Computed values

Calculations on MnPd4Au [Cmmm] with r2SCAN yield a volume of the conventional unit cell (12 atoms) of 183.6 Å³.